DFT results

## tetragonal Ca3EuMn2O8 (P4mm, No. 99)
r2SCAN+U results
cell volume V (Z = 1): 167.3 Å³

## A15 Mo3Si (Pm-3n, No. 223)
r2SCAN results
cell volume V (Z = 2): 116.6 Å³

## monoclinic Al4P2AsSb (Cm, No. 8)
PET-OMat-S (machine-learned potential) results
conventional cell volume: 378.4 Å³
number of atoms in the cell: 16

## rhombohedral VTi5ZrN7 (R3m, No. 160)
SevenNet-l3i5 (machine-learned potential) results
unit-cell volume (hexagonal axes): 411.9 Å³
number of atoms in the cell: 42
volume per atom: 9.808 Å³